Calculated properties

According to r²SCAN+U, Ba3CaMn3O9 (space group P-6m2, #187) has a conventional cell volume (16 atoms) of 223.5 Å³.